First-principles data

As measured, MoO2Cl2 (phase not stated) has a formation enthalpy of -720.1 kJ/mol, or -1.493 eV/atom. molybdenum(VI) dichloride dioxide (MoO$_2$Cl$_2$) (Fmm2) was studied in r²SCAN+rVV10, where its ΔE$_f$ equals -1.66 eV/atom.